Within r²SCAN, CaRuGe in P4/nmm is found to have a ρ of 5.74 g cm⁻³, an energy relative to competing phases of -46 meV/atom, an E_coh per atom of 4.69 eV per atom and an electronic DOS g(EF) of 0.33 per eV per atom.
rhombohedral AlGa6As7 in R3 (light: sun, lifetime: 1, gap: HSE06, bands: semilocal) was studied in a photovoltaic cell's simulation (drift-diffusion, with HSE06's gap and AMSET on r2SCAN's bands), where its η_cell under solar irradiation equals 19.7 %, its Voc (solar illumination) equals 0.85 V, its short-circuit current per unit incident power under solar illumination equals 288 mA/W and its fill factor under solar illumination equals 80 %.
orthorhombic Ru2Mn2YLaP4 in C222 was studied in HSE06, where its wavenumber of the lowest-lying optical phonon at the Brillouin zone centre (negative if imaginary) equals 113.3 1/cm.
Within r²SCAN, monoclinic Al2NiLa8 in C2/m is found to have a ρλ along the worst axis of 30.7 ×10⁻¹⁶ Ω m².